crystal & space group & case & functional & remark & result \\
\hline
Ni$_{6}$PdO$_{8}$ & Fm$\bar{3}$m, cubic & - & r2SCAN+U shifted to the HSE06 gap & - & long-wavelength index of refraction 2.31; ε$_{inf}$ 5.31; 589 nm refractive index 2.41; Abbe coefficient 17; photon energy hν at the 1 per micron onset of direct absorption 3.70 eV; computed absorption edge offset above E$_{g}$ 0.49 eV \\
TiTaCrMn & F$\bar{4}$3m, cubic & - & r²SCAN & - & number of 3d electrons per titanium atom in filled states 2.9; centroid of the occupied Ti 3d PDOS (E$_{F}$ = 0) -1.80 eV; number of 5d electrons per tantalum atom in filled states 4.1; centroid of the occupied Ta 5d PDOS (E$_{F}$ = 0) -2.30 eV; number of 3d electrons per chromium atom in filled states 5.2; centroid of the occupied Cr 3d PDOS (E$_{F}$ = 0) -1.83 eV \\
CuPd(110)/rutile-type GeO$_{2}$(100) & - & - & r2SCAN+rVV10 & this method failed a lab check: a work of adhesion's change between two substrates & ideal work of separation 0.75 J/m^2; work of adhesion (limited to the metal's work of cohesion) 0.75 J/m^2; contact angle 128 deg \\
LaCuOSe(100) (P4/nmm) covered by In(101) (I4/mmm) & - & - & r2SCAN+rVV10 with HSE06 band edges & this method failed a lab check: a barrier's change between two metals on one substrate & Schottky barrier Φ$_{n}$ 1.50 eV; Schottky barrier Φ$_{p}$ 1.13 eV \\
Cr$_{2}$VS$_{4}$ & Cm, monoclinic & at 300 K & r²SCAN & - & a-axis lattice thermal conductivity 9.8 W/m-K; lattice thermal conductivity κ$_{l}$ in the b direction 13 W/m-K; κ$_{ph}$ ∥ c 10 W/m-K \\
CoNi$_{2}$Al$_{4}$ (100) & C2/m, monoclinic & 8.8 Å film & vdW-DF3-opt2 & doubtful: the k-mesh, or the interpolation on it, may be too coarse & work function φ 4.41 eV \\
TiCu$_{4}$Al & Cmmm, orthorhombic & - & r²SCAN & - & C11 313 GPa; C12 116 GPa; C13 33.4 GPa; C22 213 GPa; C23 132 GPa; C33 301 GPa \\
calcium ferrite-type SrSc$_{2}$O$_{4}$ & - & - & r²SCAN & - & shear elastic modulus 90 GPa; Young's modulus E 227 GPa \\
Sr$_{4}$Bi$_{3}$ (110) & I$\bar{4}$3d, cubic & - & r²SCAN & - & surface energy σ 0.57 J/m^2 \\
Ba$_{2}$LuO$_{3}$(O$_{2}$) & Pmmn, orthorhombic & - & r²SCAN & - & ΔE$_{f}$ -2.66 eV atom⁻¹ \\
Am(CO$_{3}$)F & P$\bar{6}$2m, hexagonal & - & r2SCAN shifted to the HSE06 gap & - & long-wavelength index of refraction 1.79; ε$_{inf}$ 3.20; 589 nm refractive index 1.83; static electronic birefringence 0.172; 589 nm birefringence 0.223; Abbe coefficient 22 \\
Ba$_{3}$TeS$_{2}$ & P$\bar{3}$m1, trigonal & conduction electrons & r2SCAN with spin–orbit coupling & - & Seebeck coefficient S at T = 600 K and doping concentration 1e+18 cm⁻³ -590 μV K⁻¹; Seebeck coefficient S at T = 600 K and doping concentration 1e+19 cm⁻³ -393 μV K⁻¹; Seebeck coefficient S at T = 600 K and doping concentration 1e+20 cm⁻³ -203 μV K⁻¹; Seebeck coefficient S at T = 600 K and doping concentration 1e+21 cm⁻³ -60 μV K⁻¹ \\